Formula, Symmetry, Case, Functional, Remark, Result, experiment
dashkovaite (C2H6MgO6), -, -, r²SCAN+rVV10, -, electron density of states mass 6.4 m_e; effective density of conduction states at 300 K 4e+20 per cm³; distance to the next conduction band 0.00 eV; hole mass 7.6 m_e; hole density of states mass 12 m_e; effective density of valence states at 300 K 1.1e+21 per cm³, -
UCuSb2, P2_1/m, -, DFT (r2SCAN), -, site moments (U) 2.56 μB, -
CaAuSb, P63mc, -, DFT (LDA), -, lowest optical phonon at the zone centre (negative if imaginary) 57.30 cm⁻¹, -
LiMn3Br8, R-3m, -, r²SCAN+U+rVV10, -, plasma frequency 0.97 eV; rms Fermi velocity 1.08 ×10⁵ m/s; resistivity times mean free path 61.3 ×10⁻¹⁶ Ω m²; lowest plasma frequency 0.86 eV; highest plasma frequency 1.02 eV; resistivity times mean free path along best axis 56.1 ×10⁻¹⁶ Ω m², -
chalcopyrite CdGeAs2, I-42d, -, r²SCAN+SOC, "The undoped crystal's own electrons and holes change the coefficient by 10 μV/K or more up to 10¹⁹ per cm³ at 600 K and up to 10¹⁹ at 900 K, and the second set's often at heavier doping and lower temperature too. Those values, of which some even have their sign reversed, hang on the gap, and on giving electrons and holes the same relaxation time. r2SCAN usually makes a gap too narrow. HSE06 gives these bands a gap of 0.52 eV", "undoped conductivity over relaxation time (a, 300 K) 0.034 ×10¹⁸ per Ω m s; undoped conductivity over relaxation time (a, 600 K) 0.34 ×10¹⁸ per Ω m s; undoped conductivity over relaxation time (a, 900 K) 0.97 ×10¹⁸ per Ω m s; undoped conductivity over relaxation time (c, 300 K) 0.063 ×10¹⁸ per Ω m s; undoped conductivity over relaxation time (c, 600 K) 0.54 ×10¹⁸ per Ω m s; undoped conductivity over relaxation time (c, 900 K) 1.4 ×10¹⁸ per Ω m s", -
CaIrPN, P4/nmm, -, DFT (r2SCAN), -, unscreened plasma energy of free electrons 3.16 eV; least unscreened plasma energy over polarisations 2.28 eV; lowest plasmon 1.05 eV; interband onset 1.24 eV; width of clear window above plasmon 0.19 eV; sunlight absorbed by an opaque piece 69 %, -
R-3m AgScO2(11-20) on a P4_2/nmc ZrO2(101) substrate, -, -, r²SCAN+rVV10, -, work of separation 1.34 J/m²; shortest distance across 2.00 Å; interface dipole -1.30 eV, -
Bi2Si2O7, C2/m, interstitial Bi, r²SCAN with HSE06 band edges, further charges may be stable, transition level above valence band (+3/+1) 1.44 eV; transition level below conduction band (+3/+1) 2.05 eV, -
Li2Sn(OH)6, P21/c, at 300 K, DFT (r2SCAN), -, lattice thermal conductivity (a) 5.6 W/(m K); lattice thermal conductivity (b) 4.3 W/(m K); lattice thermal conductivity (c) 4.1 W/(m K), -
alpha-CoI2, P-3m1, -, rev-vdW-DF2, -, formation energy -0.02 eV/atom, "formation enthalpy = -88.7 kJ/mol, or -0.306 eV/atom (298 K)"
Hf2Zr2Al3, P6/mmm, -1% equibiaxial strain in (0001), DFT (r2SCAN), -, volume 19.1 Å³/atom, -
LiCN, Pnma, -, DFT (r2SCAN), -, formation energy -0.33 eV/atom, formation enthalpy = -121 kJ/mol
SrRh2B2N, I4/mmm, -, DFT (r2SCAN), -, states at the Fermi level 0.24 per eV per atom, -
CoAuTe4, P2/m, -, DFT (r2SCAN), -, mean spins within spheres (Co) 0.17 μB, -
Fm-3m Ir(111) on Fm-3m HfO2(111), -, -, r²SCAN+rVV10, -, shortest distance across 2.12 Å; interface dipole 0.57 eV, -
Ni2B contact to AlGaN2(10-10), -, -, r²SCAN with HSE06 band edges, this method failed its lab check, electron barrier 1.94 eV; hole barrier 2.25 eV, -
TlInSnBr6, P312, -, r²SCAN+rVV10, -, hole mass (in the ab plane) 4.1 m_e; hole mass (along c) 4.4 m_e, -
LiMgVO4, I-4, "neutral O-site vacancy, in the oxygen-rich limit", r²SCAN+U, -, formation energy 5.38 eV, -
gittinsite (CaZrSi2O7), -, Si-site vacancy, r²SCAN with HSE06 band edges, -, emission width at 300 K (electron capture at charge -3) 0.79 eV, -
ZrRhPdAl, F-43m, -, DFT (LDA), -, density of states within about 0.2 eV of the Fermi level 0.672 states/eV per atom; mean Fermi velocity 3.971 10⁵ m/s, -
La2H2ICl3, P3m1, -, r²SCAN+rVV10, -, field gradient Vzz (I) 7.99 ×10²¹ V/m²; field gradient's asymmetry (I) 0.00; quadrupole coupling size (I) 133 MHz; highest NQR line (I) 39.9 MHz, -
Ga3AsTeSe2, Cm, -, r²SCAN+rVV10 and r²SCAN, signs depend on the cell's orientation, piezoelectric strain coefficient (d11) 1.2 pC/N; piezoelectric strain coefficient (d12) 0.4 pC/N; piezoelectric strain coefficient (d13) 0.6 pC/N; piezoelectric strain coefficient (d15) 6.4 pC/N; piezoelectric strain coefficient (d24) 3.7 pC/N; piezoelectric strain coefficient (d26) 5.5 pC/N, -
alpha-SrCN2, Pnma, Y incorporated on the Sr sublattice, r²SCAN with HSE06 band edges, further charges may be stable, unpaired electrons (charge +1) 0.00; unpaired electrons (charge 0) 1, -
RbTaP2O8, C2/m, uniaxial strain ε = +0.5% along [001], AM05, doubtful, mean electron effective mass 1.07 m_e, -